Calculated properties

| compound | symmetry | system | theory | remark | result |
|---|---|---|---|---|---|
| rhombohedral ScAl(BO3)2 | R-3, rhombohedral | electron transport | r2SCAN + spin-orbit coupling | - | thermopower at 300 K for a doping level of 1e+18 cm⁻³ -757 μV/K; thermopower at 300 K for a doping level of 1e+19 cm⁻³ -559 μV/K; thermopower at 300 K for a doping level of 1e+20 cm⁻³ -362 μV/K; thermopower at 300 K for a doping level of 1e+21 cm⁻³ -177 μV/K |
| cubic Li2MgGa | Fm-3m, cubic | - | PET-OMAD-S (machine-learned potential) | - | K0 34 GPa |
| andalusite-type Al2GeO5 | - | - | r²SCAN | - | O 2p orbital occupancy per atom 5.1; occupied O 2p band center relative to the valence band maximum -2.81 eV |
| TlErF4 | Cmcm | - | HSE | 4f levels left out | computed band gap 5.41 eV |
| Ge/In0.125Ga0.875As0.5625P0.4375 on Ge(110) | - | - | HSE06 + spin-orbit coupling | this method failed a lab check: barrier for electrons | conduction band offset ΔEc (positive if lower in Ge) 0.090 eV |
| monoclinic Ca5P2 | C2/c, monoclinic | - | HSE | - | computed band gap 0.00 eV |
| monoclinic Cd4Hg2SeTe5 | Cm, monoclinic | at 1 GPa | GGA-PBEsol | - | cell volume per atom 32.6 A^3/atom |
| orthorhombic Co3OF5 | Amm2, orthorhombic | - | r2SCAN+U | - | Co–O nearest-neighbor distance 1.74 Å; Co–F nearest-neighbor distance 1.97 Å |
| triclinic Tl2Te3O7 | P-1, triclinic | - | r²SCAN | without LO-TO splitting | highest optical phonon frequency at Γ 765 cm⁻¹ |
| rhombohedral hafnium chloronitride (HfNCl) | R-3m, rhombohedral | - | r2SCAN+rVV10 | - | elastic constant C11 193 GPa; elastic constant C12 91.4 GPa; elastic constant C13 17.0 GPa; elastic constant C33 46.9 GPa; elastic constant C44 11.2 GPa; elastic constant C14 -0.4 GPa |
| stannite Cu2ZnSiTe4 | I-42m, tetragonal | -2.4% biaxial strain in the (100) plane | PET-OMat-S+D3(BJ) (machine-learned potential) | - | E_strain 6.732 meV per atom; mean in-plane stress σ∥ (positive = tensile) -1.696 GPa |
| Y4NS3 | I4/mmm | - | r²SCAN | - | resistivity × MFP, worst axis 23.6 ×10⁻¹⁶ Ω m² |
| Pd(111) deposited on shcherbinaite-structured V2O5(001) | - | - | r2SCAN+rVV10 | this method failed a lab check: a work of adhesion's change between two substrates | work of separation W_sep 0.71 J/m^2; effective work of adhesion min(W_sep, 2γ_metal) 0.71 J/m^2; contact angle 128 ° |
| tetragonal TiNbMnRh | P4mm, tetragonal | - | r²SCAN | - | Ti 3d orbital occupancy per atom 2.9; mean energy of the filled titanium 3d states measured from the Fermi level -2.26 eV; Nb 4d orbital occupancy per atom 4.3; mean energy of the filled niobium 4d states measured from the Fermi level -2.23 eV; Mn 3d orbital occupancy per atom 5.7; mean energy of the filled manganese 3d states measured from the Fermi level -2.54 eV |
| triclinic divanadium trioxide (V2O3) | P-1, triclinic | at 600 K | r2SCAN+U | - | phonon thermal conductivity (κph) 6.9 W/(m·K); lattice thermal conductivity κl in the absence of isotopic disorder 6.9 W/(m·K); lattice thermal conductivity of a polycrystal with 100 nm grains 5.4 W/(m·K); lattice thermal diffusivity (D_lat) 1.9 mm²/s; CV 3.68 MJ/(m³ K); heat-capacity-weighted anharmonic linewidth-to-frequency ratio in percent 2.9 |
| orthorhombic Pr4O4Se3 | Amm2, orthorhombic | at 600 K | r²SCAN | - | phonon thermal conductivity (κph) 2.6 W/(m·K); lattice thermal conductivity κl in the absence of isotopic disorder 2.6 W/(m·K); lattice thermal conductivity of a polycrystal with 100 nm grains 2.1 W/(m·K); lattice thermal diffusivity (D_lat) 1.3 mm²/s; CV 1.94 MJ/(m³ K); heat-capacity-weighted anharmonic linewidth-to-frequency ratio in percent 3.2 |
| monoclinic V4Rh3Pt2 | C2/m, monoclinic | - | r²SCAN | metallic, and in good metals electrons carry most of the heat | K/μ 2.09; longitudinal elastic wave velocity (vl) 5.55 km/s; transverse speed of sound 3.00 km/s; average elastic wave velocity vm 3.35 km/s; θD 414 K; minimum lattice thermal conductivity κ_min 1.1 W/(m·K) |
| orthorhombic dineodymium tritelluride (Nd2Te3) | Pnma, orthorhombic | at 300 K | r2SCAN+rVV10 | - | median phonon mean free path for heat conduction 16 nm; v_median of heat-carrying phonons 1.6 km/s; median relaxation time τ of the heat carriers 9.8 ps |
| In3PTe3 | Pmn21 | - | r2SCAN+rVV10 | - | In 5s orbital occupancy per atom 1.1; occupied In 5s band center relative to the valence band maximum -6.73 eV; In 5p orbital occupancy per atom 1.7; P 3p orbital occupancy per atom 3.8; occupied P 3p band center relative to the valence band maximum -3.73 eV; Te 5s orbital occupancy per atom 1.7 |
| monoclinic LiC2O2 | C2/m, monoclinic | - | HSE | - | computed lowest direct bandgap 4.03 eV |
| dugganite-type Pb3Mn3P2TeO14 | - | nitrogen on the phosphorus site, 1 in 4 | HSE | not the ground state | computed maximum gap around the Fermi energy 3.780 eV; computed electronic gap between occupied and empty levels 3.780 eV; net spin magnetic moment per cell 30 μ_B; largest on-site spin moment 4.286 μ_B |
| rhombohedral Sr2LaMg2In2 | R-3m, rhombohedral | - | r²SCAN | - | formation enthalpy -0.39 eV/atom |
| RbPd2F5 | Imma | - | r²SCAN | - | principal EFG component Vzz at the Rb site -3.37 ×10²¹ V/m²; Rb quadrupolar asymmetry parameter ηQ 0.75; Rb quadrupolar coupling constant CQ (absolute value) 10.9 MHz; highest Rb NQR frequency 5.92 MHz |
| cubic Pd3VS4 | P-43m, cubic | - | r²SCAN | - | ⟨q_Bader⟩(Pd) 0.26 e; ⟨q_Bader⟩(V) 1.45 e; ⟨q_Bader⟩(S) -0.56 e |